DFT results

With DFT (LDA), we obtain for Cu7Ge in Fm-3m a cell volume per atom of 11.3 Å^3/atom. Calculations on a (110) slab of CoV in Pm-3m (8.1 Å thick film) with N12 (remark: doubtful: it includes the strain energy of another functional's geometry) yield a γ_surf of 2.48 J/m2. With r2SCAN+rVV10 with HSE06 band edges, we obtain for interstitial Se in AsInSe3 in Cmc21 (under the most favorable growth conditions for the defect) a formation energy in the +4 charge state with the Fermi level at the valence band maximum of 0.75 eV, a formation energy in the +3 charge state with the Fermi level at the valence band maximum of 0.68 eV, a formation energy in the +2 charge state with the Fermi level at the valence band maximum of 0.52 eV, a formation energy in the +1 charge state with the Fermi level at the valence band maximum of 1.13 eV, a formation energy in the 0 charge state with the Fermi level at the valence band maximum of 1.19 eV and a formation energy in the -2 charge state with the Fermi level at the valence band maximum of 4.33 eV. With MACE-MPA-0+D3(BJ) (machine-learned potential), we obtain for LiO2Sb in P4/nmm (remark: without LO-TO splitting) a highest optical phonon frequency at Γ of 760 cm-1.